Formula  Symmetry  Functional  Density of states at the Fermi energy [per eV per atom]
Cu2PdMg  P4/mmm  r²SCAN  0.20
GaTi3N  Pm-3m  r²SCAN  0.82
NpU2Cs3Se9  P-3m1  r2SCAN+rVV10  0.33
NiCoV6  Pm-3  r²SCAN  0.98
Au2Ag2Mg  C2/m  r²SCAN  0.27
Pt3GeBi5  P31m  r2SCAN+rVV10  0.40
GaNi3Nb2  Fmmm  r²SCAN  0.56
Sc6GeSe2S3  C2/m  r²SCAN  0.44
Ba2Au3Ge  Pmm2  r²SCAN  0.49
LaCu6Au6  Immm  r²SCAN  0.31
GaZr2P  P2_1/m  r²SCAN  0.29
Zn2Au5Ca4  P2/m  r²SCAN  0.38
Ir3CoZr2Si4  P-4m2  r²SCAN  0.44
TaHfSe4  C2/m  r2SCAN+rVV10  0.34
SnPtZr  P6_3mc  r²SCAN  0.14
SnNi2Nb2  Cmmm  r²SCAN  0.58
Mg2Ru5SnSi2  P4/mbm  r²SCAN  0.61
In2Pt9Rh  P4/mmm  r²SCAN  0.89
CuNi2Hf3  Cmmm  r²SCAN  0.89
Zn2Ru12P7  P-6  r²SCAN  0.34
LaMgIn4O8  R3m  r²SCAN  0.11
AlNi3Y2Ge4  P-4m2  r²SCAN  0.34
AuCu4Ti  F-43m  r²SCAN  0.78
Pt3Sr2Ge5  Ibam  r²SCAN  0.33